tetragonal Ir1 W1 [P4/mmm] | DFT (LDA) | volume of the conventional unit cell 28.98 Å³ | number of formula units Z 1
monoclinic K2 Na1 O4 V1 [P2_1/m] | DFT (r2SCAN) | cell volume (Z = 2) 258.1 Å³ | volume per atom 16.13 Å³
alpha-ThC2 [C2/c] | DFT-PBEsol | cell volume V (12 atoms) 181.1 Å³ | volume per atom 15.09 Å³
orthorhombic Ba2 N3 P1 [Cmce] | DFT (r2SCAN) | unit cell volume (Z = 8) 803.5 Å³
tetragonal Co1 Si2 W1 Zr1 [I-4m2] | BEEF-vdW | volume of the conventional unit cell 153.6 Å³ | number of atoms in the cell 10 | volume per atom 15.36 Å³
tetragonal Ni2 Pt1 Rh1 [P4mm] | PET-OMat-S (machine-learned potential) | volume of the conventional unit cell 51.68 Å³ | number of formula units Z 1
SrAu3Ga2 [P6/mmm] | PET-OMAD-S (machine-learned potential) | conventional cell volume 119.9 Å³ | number of atoms in the cell 6
monoclinic H8 Pd1 Pt1 Sr2 [C2/m] | r²SCAN+SOC | unit-cell volume 295.8 Å³ | number of atoms in the cell 24 | volume per atom 12.32 Å³
orthorhombic Cl1 Sc1 Te1 [Pmmn] | PET-OMAD-S+D3(BJ) (machine-learned potential) | cell volume 156.8 Å³ | number of atoms in the cell 6
tetragonal N11 Na3 V6 [P4bm] | MACE-MPA-0 (machine-learned potential) | conventional cell volume 562.4 Å³ | number of atoms in the cell 40 | volume per atom 14.06 Å³
rhombohedral As3 Ga5 P2 [R3m] | GFN1-xTB (tight binding) | unit cell volume (hexagonal axes) 700.0 Å³ | number of formula units Z 3 | volume per atom 23.33 Å³
orthorhombic B4 Lu1 Ni1 [Cmmm] | DFT (r2SCAN) | unit-cell volume (24 atoms) 220.6 Å³ | volume per atom 9.190 Å³
rhombohedral Mg2 Ni9 Sc1 [R-3m] | PET-OMat-S (machine-learned potential) | conventional cell volume (hexagonal axes) 463.3 Å³ | number of atoms in the cell 36 | volume per atom 12.87 Å³
trigonal Br9 Rb3 Sb2 [P-3m1] | MS2 | unit cell volume (14 atoms) 520.5 Å³
chalcopyrite ZnGeSb2 [I-42d] | HSEsol | unit-cell volume 443.5 Å³ | number of formula units Z 4 | volume per atom 27.72 Å³
Al4N2PAs [Amm2] | PET-OMat-S (machine-learned potential) | unit-cell volume (16 atoms) 248.2 Å³
tetragonal Ba1 Cd1 Hg2 Zn1 [P4/nmm] | DFT (r2SCAN) | volume of the unit cell 268.2 Å³ | number of formula units Z 2 | volume per atom 26.82 Å³
rock-salt magnesium sulfide [Fm-3m] | RPBE | unit cell volume 146.6 Å³ | number of atoms in the cell 8 | volume per atom 18.32 Å³
rhombohedral Ag1 Ni2 Si4 [R-3m] | DFT (r2SCAN) | unit cell volume (hexagonal axes) 298.0 Å³ | number of atoms in the cell 21 | volume per atom 14.19 Å³
hexagonal Al3 C3 Y1 [P6_3/mmc] | PET-MAD-S 1.6 (machine-learned potential) | volume of the unit cell (14 atoms) 175.7 Å³
tetragonal Cd1 Na2 S2 [I4_1/acd] | DFT (r2SCAN) | unit cell volume 916.0 Å³ | number of atoms in the cell 40
monoclinic Cr1 Ni6 Rh2 [C2/m] | DFT (r2SCAN) | volume of the unit cell (18 atoms) 209.2 Å³
trigonal Ag1 Al2 La1 Pt2 [P-3m1] | r²SCAN+SOC | unit cell volume (Z = 1) 115.8 Å³ | volume per atom 19.30 Å³
CaTiNiAs2 [I-4m2] | PET-OMat-S (machine-learned potential) | volume of the conventional unit cell 192.2 Å³ | number of formula units Z 2
trigonal calcium bismuthide (Ca3Bi2) [P-3m1] | PET-OMAD-S (machine-learned potential) | unit-cell volume (5 atoms) 168.9 Å³ | volume per atom 33.77 Å³
tetragonal cobalt(II) oxide (CoO) [P4_2/mmc] | DFT-PBEsol | volume of the conventional unit cell 36.77 Å³ | number of atoms in the cell 4
RbLaS2 [R-3m] | r²SCAN+rVV10 | volume of the conventional unit cell (hexagonal axes, Z = 3) 364.3 Å³ | volume per atom 30.36 Å³
tetragonal Ca1 Cu1 Ni1 Si2 [I-4m2] | hybrid DFT (HSE06) | unit cell volume 157.0 Å³ | number of atoms in the cell 10
rhombohedral Co3 La2 Mn1 [R-3m] | DFT-PBE | cell volume V (hexagonal axes) 301.1 Å³ | number of formula units Z 3
trigonal Mg6 S1 Te5 [P3m1] | DFT-PBEsol | unit cell volume (Z = 1) 376.9 Å³ | volume per atom 31.41 Å³
tetragonal B2 Ir2 Zn1 [I4/mmm] | DFT-PBE | conventional cell volume (10 atoms) 113.3 Å³ | volume per atom 11.33 Å³
monoclinic Cd1 Cu1 Ta4 W4 [C2/m] | DFT (r2SCAN) | conventional cell volume (40 atoms) 668.0 Å³ | volume per atom 16.70 Å³